Calculated properties

Crystal; Symmetry; System; Theory; Result
CoMn; P3m1; +2.4% isotropic strain within the (10-10) plane; PBEsol+DMFT; Sommerfeld coefficient 14.582 mJ/(mol K²)
Cu2Si2AsP3; C2; -; DFT-r2SCAN; "energy above the convex hull 67 meV per atom; cohesive energy E_c 3.91 eV/atom; density of states at the Fermi level 0.52 per eV per atom; band-structure Sommerfeld coefficient γ_band 9.84 mJ/(mol K²); density ρ 3.99 g/cm3"